PET-OMat-S (machine-learned potential) run on Ag1 Cu1 Ru1 in #156 finished: lowest zone-center optical phonon frequency (negative if imaginary) = 74.81 cm⁻¹